First-principles data

formula	space group	functional	result
MnOF$_2$	P2$_1$/c	DFT-r2SCAN	cell volume (16 atoms) 204.0 Å³
KBiP2Se6	P21	r2SCAN+rVV10	cell volume (Z = 2) 540.0 Å³; volume per atom 27.00 Å³
LaFe	Cmcm	DFT-r2SCAN	cell volume 198.1 Å³; number of atoms in the cell 8
Cr$_5$Al$_4$Si	P4/mmm	DFT-PBEsol	cell volume (10 atoms) 130.6 Å³
MgTi$_3$C$_2$	P6$_3$/mmc	DFT-r2SCAN	cell volume 164.8 Å³; number of atoms in the cell 12
Ru2NiGa3	P4/mmm	OFR2	cell volume 77.26 Å³; number of atoms in the cell 6
MgTi$_2$Pd$_3$	P4/mmm	r2SCAN+D3(BJ)	cell volume 91.08 Å³; number of formula units Z 1; volume per atom 15.18 Å³
InAlO$_3$	P6$_3$/mmc	DFT-r2SCAN	cell volume (Z = 2) 108.7 Å³; volume per atom 10.87 Å³